compound & space group & method & result \\
\hline
ThCu2Rb2Te4 & No. 12 & r2SCAN+rVV10 & mean Bader basin volume (Rb) 29.2 Å³; mean Bader basin volume (Cu) 16.5 Å³; mean Bader basin volume (Th) 23.3 Å³; mean Bader basin volume (Te) 43.2 Å³ \\
AmCm3(PO4)4 & No. 8 & DFT-r2SCAN & mean Bader basin volume (Am) 16.8 Å³; mean Bader basin volume (Cm) 16.4 Å³; mean Bader basin volume (P) 2.8 Å³; mean Bader basin volume (O) 14.7 Å³ \\
RhCdF6 & No. 148 & DFT-r2SCAN & mean Bader basin volume (Cd) 14.3 Å³; mean Bader basin volume (Rh) 10.4 Å³; mean Bader basin volume (F) 14.1 Å³ \\
SnCaBa2Se4 & No. 10 & r2SCAN+rVV10 & mean Bader basin volume (Ba) 27.5 Å³; mean Bader basin volume (Ca) 14.7 Å³; mean Bader basin volume (Sn) 25.1 Å³; mean Bader basin volume (Se) 38.6 Å³ \\